Computed values

- Al2Au2Ba2O5Sr (I2_12_12_1), element: Au: r2SCAN, harmonic 1D u_rms(Au) at 298 K (r2SCAN) 0.151 Å